r2SCAN+rVV10 gives InSe(0001) [P63/mmc] with a CdS(10-10) [P63mc] overlayer a work of separation per unit area of 0.32 J m-2, a shortest interfacial contact distance of 3.07 Å and an interface dipole of 0.64 eV.
r2SCAN+rVV10 gives P42/mnm GeO2(101) on Pmc21 AlInN2(110) [wurtzite (10-10)], fit 2 a work of separation per unit area of 1.31 J m-2, a shortest interfacial contact distance of 1.78 Å and an interface dipole of 0.427 eV.
r2SCAN+rVV10 predicts that Ge(110) [Fd-3m] with a MoO3(100) [Pnma] overlayer has a work of separation per unit area of 0.684 J m-2, a shortest interfacial contact distance of 1.82 Å and an interface dipole of 1.65 eV.
r2SCAN+rVV10 gives TlAsS2(001) [P21/c] with a WSi2(101) [I4/mmm] overlayer (remark: this method failed a lab check: work of separation) a work of separation per unit area of 1.19 J m-2.
r2SCAN+rVV10 gives Ca3WO6(001) [P21/c] with a LiF(100) [Fm-3m] overlayer a work of separation per unit area of 0.771 J m-2, a shortest interfacial contact distance of 1.96 Å and an interface dipole of -0.445 eV.
r2SCAN+rVV10 predicts that SrGd2O4(001) [Pnma] with a KBr(100) [Fm-3m] overlayer has a work of separation per unit area of 0.435 J m-2, a shortest interfacial contact distance of 2.71 Å and an interface dipole of -0.532 eV.
r2SCAN+rVV10 predicts that Ni(111)/HfO2(−111) (baddeleyite type) (remark: this method failed a lab check: a work of adhesion's change between two substrates) has an interface separation energy of 1.48 J m-2, a min(W_sep, 2γ_metal) of 1.48 J m-2 and a Young–Dupré contact angle of 114 degrees.
r2SCAN+rVV10 gives MgSb2O6(100) [P42/mnm] with a ZrGeO4(001) [I41/a] overlayer a work of separation per unit area of 0.53 J m-2, a shortest interfacial contact distance of 2.15 Å and an interface dipole of -0.34 eV.
r2SCAN+rVV10 predicts that HfGeO4(001) [I41/a] with a Sc2O3(100) [Ia-3] overlayer has a work of separation per unit area of 1.72 J m-2, a shortest interfacial contact distance of 2.01 Å and an interface dipole of -0.604 eV.
r2SCAN+rVV10 predicts that ScPd3(100) [Pm-3m] with an Ir(100) [Fm-3m] overlayer, lattice match 2 has a work of separation per unit area of 5.60 J m-2, a shortest interfacial contact distance of 2.80 Å and a Φ(Ir) − Φ(ScPd3) of 1.55 eV.
r2SCAN+rVV10 gives Ba3MgNb2O9(11-20) [P-3m1] with a LuRh2(110) [Fd-3m] overlayer (remark: this method failed a lab check: work of separation) a work of separation per unit area of 1.68 J m-2.
r2SCAN+rVV10 gives C2/m In2Ge2O7(110) on P3121 Te(10-10) a work of separation per unit area of 0.342 J m-2, a shortest interfacial contact distance of 2.60 Å and an interface dipole of 0.642 eV.
r2SCAN+rVV10 predicts that Fe3Si(110) [Fm-3m] with a FeCo(110) [Pm-3m] overlayer, lattice match 2 has a work of separation per unit area of 5.00 J m-2, a shortest interfacial contact distance of 2.41 Å and a Φ(FeCo) − Φ(Fe3Si) of 0.252 eV.
r2SCAN+rVV10 gives La(001) on Pd2Si(0001) (Fe2P structure) (remark: this method failed its lab check) an interface separation energy of 2.88 J m-2, a min(W_sep, 2γ_metal) of 1.68 J m-2 and a Young–Dupré contact angle of 0 degrees.
r2SCAN+rVV10 predicts that Ag3PO4(110) [P-43n] with a CoSi(110) [P213] overlayer (remark: this method failed a lab check: work of separation) has a work of separation per unit area of 2.06 J m-2.
r2SCAN+rVV10 gives Pm-3m PbTiO3(110) on F-43m BeS(110) a work of separation per unit area of 1.19 J m-2 and a shortest interfacial contact distance of 1.56 Å.
r2SCAN+rVV10 gives InSb(110) [F-43m] with an InGaO3(10-12) [P63/mmc] overlayer a work of separation per unit area of 0.87 J m-2, a shortest interfacial contact distance of 2.06 Å and an interface dipole of 1.38 eV.
r2SCAN+rVV10 gives Cd(0001) on KBr(001) (rock salt structure) (remark: this method failed a lab check: a work of adhesion's change between two substrates) an interface separation energy of 0.290 J m-2, a min(W_sep, 2γ_metal) of 0.288 J m-2 and a Young–Dupré contact angle of 112 degrees.
r2SCAN+rVV10 predicts that CaF2(110) [Fm-3m] with a RuO2(100) [P42/mnm] overlayer (remark: this method failed a lab check: work of separation) has a work of separation per unit area of 0.730 J m-2.
r2SCAN+rVV10 predicts that Ag(001) on CuAlO2(01−12) (delafossite structure) (remark: this method failed a lab check: a work of adhesion's change between two substrates) has an interface separation energy of 0.90 J m-2, a min(W_sep, 2γ_metal) of 0.90 J m-2 and a Young–Dupré contact angle of 108 degrees.
r2SCAN+rVV10 predicts that BiO2(100) [C2/c] with an AlAs(110) [F-43m] overlayer has a work of separation per unit area of 1.79 J m-2, a shortest interfacial contact distance of 1.68 Å and an interface dipole of 0.10 eV.
r2SCAN+rVV10 gives SnS2(0001) [P-3m1] with a PbF2(111) [Fm-3m] overlayer a work of separation per unit area of 0.257 J m-2, a shortest interfacial contact distance of 3.16 Å and an interface dipole of 0.256 eV.
r2SCAN+rVV10 predicts that AgAlTe2(110) [I-42d] with a TiN(100) [Fm-3m] overlayer (remark: this method failed a lab check: work of separation) has a work of separation per unit area of 0.648 J m-2.
r2SCAN+rVV10 predicts that F-43m BN(100) on P4/nmm TmOI(001) has a work of separation per unit area of 0.25 J m-2, a shortest interfacial contact distance of 3.20 Å and an interface dipole of 0.29 eV.